Simulation summary

1. rhombohedral yttrium oxyfluoride (0001) with a tetragonal yttrium disilicide (103) overlayer: r²SCAN+rVV10 with HSE06 band edges (remark: this method failed a lab check: a barrier's change between two metals on one substrate) n-type barrier height 2.73 eV, p-type barrier height 3.93 eV
2. orthorhombic silicon disulfide (100) with a titanium disilicide (001) [Fddd] overlayer: r²SCAN+rVV10 with HSE06 band edges (remark: this method failed a lab check: a barrier's change between two metals on one substrate) n-type barrier height 1.15 eV, p-type barrier height 2.73 eV
3. Cu3Au(111) on HfO2(210) (polar orthorhombic hafnia structure): r²SCAN+rVV10 with HSE06 band edges n-type barrier height 2.81 eV
4. P4/mbm Hf3Ge2(110) on Cm ScAl3N4(010) [wurtzite (11-20)]: r²SCAN+rVV10 with HSE06 band edges (remark: this method failed a lab check: a barrier's change between two metals on one substrate) n-type barrier height 1.99 eV, p-type barrier height 3.05 eV
5. indium arsenide (100)–gadolinium interface: r²SCAN with HSE06 band edges (remark: this method failed a lab check: a barrier's change between two contacts on one III–V crystal; this method failed a lab check: a barrier's change between two nitrides or other such compounds on Si or Ge; 4f levels left out) n-type barrier height -0.671 eV, p-type barrier height 0.921 eV
6. Fd-3m HfW2(100) on I-4 ZnGa2S4(100): r²SCAN+rVV10 with HSE06 band edges (remark: this method failed a lab check: a barrier's change between two metals on one substrate) n-type barrier height 1.37 eV, p-type barrier height 2.20 eV
7. P63/mmc RhTe(10-10) on F-43m BeS(110): r²SCAN+rVV10 with HSE06 band edges (remark: this method failed a lab check: a barrier's change between two metals on one substrate) n-type barrier height 1.64 eV, p-type barrier height 2.44 eV
8. Fddd TiGe2(111) on R-3m NaN3(11-20): r²SCAN+rVV10 with HSE06 band edges (remark: this method failed a lab check: a barrier's change between two metals on one substrate) n-type barrier height 3.23 eV, p-type barrier height 2.00 eV
9. silicon(110)–sodium interface: r²SCAN with HSE06 band edges n-type barrier height 0.689 eV, p-type barrier height 0.430 eV [experiment: Na on Si: Schottky barrier for electrons = 0.43 eV (300 K, n-type)]
10. Im-3m W(110) on Cmcm Ta3N5(110): r²SCAN+rVV10 with HSE06 band edges (remark: this method failed a lab check: a barrier's change between two metals on one substrate) n-type barrier height 0.21 eV, p-type barrier height 2.02 eV
11. tetragonal copper indium sulfide (110) with a 3C-Ag(110) overlayer: r²SCAN+rVV10 with HSE06 band edges (remark: this method failed a lab check: a barrier's change between two metals on one substrate) n-type barrier height 0.286 eV, p-type barrier height 0.903 eV
12. silicon(111)–Ni4B3 interface: r²SCAN with HSE06 band edges (remark: this method failed its lab check) n-type barrier height 0.58 eV, p-type barrier height 0.54 eV